Within rev-vdW-DF2, ordered Zn0.5Hg0.5Se0.5Te0.5 (P3m1, trigonal) (+3% (001) biaxial strain, out-of-plane dimension fixed) is found to have a half-trace of the in-plane stress tensor (compression negative) of 2.489 GPa.